Na2Pt(OH)6 (sodium hexahydroxyplatinate) [P-3] | r2SCAN+rVV10 | elastic constant C11 73.5 GPa | elastic constant C12 25.3 GPa | elastic constant C13 23.1 GPa | elastic constant C33 60.3 GPa | elastic constant C44 24.1 GPa | elastic constant C14 0.7 GPa
Sr2VWO6 [C2/m] | r2SCAN+U | elastic constant C44 70.9 GPa | elastic constant C55 78.0 GPa | elastic constant C66 60.6 GPa | elastic constant C15 2.2 GPa | elastic constant C25 -5.1 GPa | elastic constant C35 0.5 GPa
TiOS [P2_1/m] | r2SCAN+rVV10 (remark: elastically unstable) | elastic constant C11 194 GPa | elastic constant C12 47.6 GPa | elastic constant C13 7.6 GPa | elastic constant C22 209 GPa | elastic constant C23 8.1 GPa | elastic constant C33 36.9 GPa
VPd3Pt4 [C2/m] | r2SCAN meta-GGA | elastic constant C11 332 GPa | elastic constant C12 189 GPa | elastic constant C13 157 GPa | elastic constant C22 302 GPa | elastic constant C23 204 GPa | elastic constant C33 331 GPa
Co5RuAl6 [Cmmm] | r2SCAN meta-GGA | elastic constant C11 382 GPa | elastic constant C12 82.9 GPa | elastic constant C13 116 GPa | elastic constant C22 385 GPa | elastic constant C23 115 GPa | elastic constant C33 258 GPa
FeCo2 [C2/m] | r2SCAN meta-GGA | elastic constant C46 3.5 GPa
Hf3GaN [Cmcm] | r2SCAN meta-GGA | elastic constant C11 293 GPa | elastic constant C12 128 GPa | elastic constant C13 113 GPa | elastic constant C22 243 GPa | elastic constant C23 103 GPa | elastic constant C33 317 GPa
InCrTeO6 [P-31c] | r2SCAN+U | elastic constant C11 337 GPa | elastic constant C12 139 GPa | elastic constant C13 115 GPa | elastic constant C33 217 GPa | elastic constant C44 85.1 GPa | elastic constant C15 1.1 GPa
Na4Sn3S8 [C2/c] | r2SCAN meta-GGA | elastic constant C11 45.3 GPa | elastic constant C12 28.4 GPa | elastic constant C13 24.6 GPa | elastic constant C22 38.8 GPa | elastic constant C23 21.5 GPa | elastic constant C33 59.0 GPa
ZnNiHfO4 [Imma] | r2SCAN+U | elastic constant C44 83.0 GPa | elastic constant C55 69.8 GPa | elastic constant C66 51.8 GPa
ReGaSi [P4/nmm] | r2SCAN meta-GGA | elastic constant C11 416 GPa | elastic constant C12 130 GPa | elastic constant C13 117 GPa | elastic constant C33 428 GPa | elastic constant C44 191 GPa | elastic constant C66 180 GPa
LaZn3Ga3 [P21/m] | r2SCAN meta-GGA | elastic constant C46 -9.0 GPa